Calculated properties

formula; space group; system; functional; remark; result
YNbO4 (yttrium niobate); C2/m; Y vacancy defect (Vac_Y), under the most favorable growth conditions for the defect; r²SCAN with HSE06 band edges; By its imaginary polar vibration the perfect crystal would distort at 0 K, and these numbers are for the undistorted form; "formation energy with Fermi level at valence band top (charge +2) 1.53 eV; formation energy with Fermi level at valence band top (charge +1) 2.89 eV; formation energy with Fermi level at valence band top (charge 0) 4.69 eV; formation energy with Fermi level at valence band top (charge -1) 7.25 eV; formation energy with Fermi level at valence band top (charge -3) 9.67 eV"
Ag2B2S3Se; C2; -; PBEsol; -; "mean electronic relative permittivity 8.568; long-wavelength refractive index (mean over directions) 2.927"
SrRu2O6; P-31m; -; r2SCAN; -; "density 5.18 g/cm³; cohesive energy 5.14 eV/atom"
Ir5NiCu4; P3m1; -; HSEsol; -; theoretical band gap 0.00 eV
L12 VIr3(111)/hexagonal LiO(0001) interface; -; -; r²SCAN+rVV10; -; "shortest distance across 2.60 Å; interface dipole 2.46 eV"
RaGdF5; C2/c; -; r2SCAN; -; mean spins with what they induce (Gd) 7 μB
MgPd4Ag3; I4/mmm; -; r2SCAN; -; "mean Bader charge (Mg) 1.60 e; mean Bader charge (Pd) -0.41 e; mean Bader charge (Ag) 0.01 e"
KGaPo2; I4/mcm; -; HSE06; -; "theoretical least direct gap 1.13 eV; theoretical band gap with spin-orbit coupling 0.26 eV; theoretical least direct gap with spin-orbit coupling 1.11 eV"
In2NbO3; P1; -; r2SCAN; -; formation energy -1.93 eV per atom
NiCr2TiO6; R3; Ti-site Zr (Zr_Ti), 1 of 4 replaced; GW (G0W0@HSE06); -; "theoretical widest gap near the Fermi level 4.253 eV; theoretical gap between filled and empty levels 4.253 eV"
Ta3Nb2Mo; P21/m; -; r2SCAN; -; "width of hyperbolic range 0.00 eV; mean interband ε2 from 800 to 2500 nm 50"
Rb3LiMn2Cl9; P-3m1; -; r2SCAN; -; "Curie temperature 267 K; mean field temperature 485 K; Curie Weiss temperature 485 K; magnon bandwidth 96 meV"
CaGa2S4; Fddd; Mg on Ga's site, site 32h at 0.09 0.3 0.25; r²SCAN with HSE06 band edges; further charges may be stable; emission width at 300 K (electron capture at charge 0) 0.45 eV
Ti6AsPO; Cm; -; PBEsol; -; "longitudinal speed of sound in a polycrystal 7.252 km/s; transverse speed of sound in a polycrystal 4.053 km/s; elastic Debye temperature 559.6 K"
NaGaH4 (sodium tetrahydrogallate); Cmcm; -; r2SCAN; -; distance to the next valence band 0.00 eV
Y3InO6; R-3; native In interstitial (In_i); r²SCAN with HSE06 band edges; -; "transition level above valence band (-2/-3) 4.69 eV; transition level below conduction band (-2/-3) 0.51 eV"
NaAlSn2F8; P-1; -; r2SCAN; -; formation energy -2.96 eV per atom
Ca2Rh4PdSb3; P-4m2; -; r2SCAN; -; "quadrupole coupling size (Pd) 24.6 MHz; highest NQR line (Pd) 7.38 MHz"
LaYTe2; R3m; -; r²SCAN+rVV10; -; states at the Fermi level 0.36 per eV per atom
K3Cd2ZnF9; P-3m1; -; HSE06; -; theoretical band gap 5.41 eV
trirutile cobalt tantalate (001) surface; -; terminated by a half-occupied layer of CoO2, with TaO2 beneath; r²SCAN+U; -; "empty surface states below conduction bottom 0.16 eV; tensile surface stress averaged over directions -2.1 N/m"
SrPd2P3; P2_1/c; -; r2SCAN; -; "nearest neighbours (P–P) 2.21 Å; nearest neighbours (Pd–P) 2.30 Å; nearest neighbours (Sr–P) 3.00 Å"
Mg2SnSiP4; I-4; conduction-band electrons; HSE06+SOC; -; "Seebeck coefficient at 300 K (doping 1e+18 per cm³) -420 μV/K; Seebeck coefficient at 300 K (doping 1e+19 per cm³) -235 μV/K; Seebeck coefficient at 300 K (doping 1e+20 per cm³) -116 μV/K; Seebeck coefficient at 300 K (doping 1e+21 per cm³) -42 μV/K"
Y4CuSeS2; P2/m; -; r2SCAN; -; elastic constant (C46) 20.7 GPa